Simulation summary

formula, space group, functional, result
Y4CoRh, C2/c, DFT (r2SCAN), (ρλ)_max (worst transport axis) 58.4 ×10⁻¹⁶ Ω m²; transport spin polarisation -48 %
LaNi5Cu7, #44, DFT (r2SCAN), (ρλ)_max (worst transport axis) 16.2 ×10⁻¹⁶ Ω m²
V6MnFe, #139, DFT (r2SCAN), (ρλ)_max (worst transport axis) 24.3 ×10⁻¹⁶ Ω m²
YbTaRu2, #123, DFT (r2SCAN), (ρλ)_max (worst transport axis) 17.6 ×10⁻¹⁶ Ω m²; transport spin polarisation 19 %
Y12Cu5In, #71, DFT (r2SCAN), (ρλ)_max (worst transport axis) 54.0 ×10⁻¹⁶ Ω m²
CaZn2GaSi, #119, DFT (r2SCAN), (ρλ)_max (worst transport axis) 84.0 ×10⁻¹⁶ Ω m²
Sc2Ru3Si4, C2/c, DFT (r2SCAN), (ρλ)_max (worst transport axis) 61.7 ×10⁻¹⁶ Ω m²
Pt2Cu5, C2/m, DFT (r2SCAN), (ρλ)_max (worst transport axis) 12.7 ×10⁻¹⁶ Ω m²
VRu5Ga4, P4/mmm, DFT (r2SCAN), (ρλ)_max (worst transport axis) 34.3 ×10⁻¹⁶ Ω m²
Ti3MnRh2Ga3, #189, DFT (r2SCAN), (ρλ)_max (worst transport axis) 24.4 ×10⁻¹⁶ Ω m²
Nb5WMo6, #71, DFT (r2SCAN), (ρλ)_max (worst transport axis) 8.38 ×10⁻¹⁶ Ω m²
Mg2Ga, #63, DFT (r2SCAN), (ρλ)_max (worst transport axis) 17.1 ×10⁻¹⁶ Ω m²
Ag3Bi2GeTe6, #12, r²SCAN+rVV10, (ρλ)_max (worst transport axis) 39.3 ×10⁻¹⁶ Ω m²
BaAgZnBi2, #119, r²SCAN+rVV10, (ρλ)_max (worst transport axis) 31.6 ×10⁻¹⁶ Ω m²
Pd3Au13, #38, DFT (r2SCAN), (ρλ)_max (worst transport axis) 12.3 ×10⁻¹⁶ Ω m²
Y8Sn3Te4S, R-3m, r²SCAN+rVV10, (ρλ)_max (worst transport axis) 31.7 ×10⁻¹⁶ Ω m²
Rh7SnBi2Te2, #12, DFT (r2SCAN), (ρλ)_max (worst transport axis) 89.0 ×10⁻¹⁶ Ω m²
ScMg2Ag3, P4/mmm, DFT (r2SCAN), (ρλ)_max (worst transport axis) 11.1 ×10⁻¹⁶ Ω m²
Mg2Pd4Sn3, #12, DFT (r2SCAN), (ρλ)_max (worst transport axis) 14.1 ×10⁻¹⁶ Ω m²
ScNbRh6, P-6m2, DFT (r2SCAN), (ρλ)_max (worst transport axis) 10.3 ×10⁻¹⁶ Ω m²
PrRhGe3, #107, DFT (r2SCAN), (ρλ)_max (worst transport axis) 20.9 ×10⁻¹⁶ Ω m²
Ni3Ir, #62, DFT (r2SCAN), (ρλ)_max (worst transport axis) 16.6 ×10⁻¹⁶ Ω m²; transport spin polarisation 37 %
RhPd6Cu, #123, DFT (r2SCAN), (ρλ)_max (worst transport axis) 14.4 ×10⁻¹⁶ Ω m²; transport spin polarisation 15 %
Ca2Zn4InGe3, #115, DFT (r2SCAN), (ρλ)_max (worst transport axis) 193 ×10⁻¹⁶ Ω m²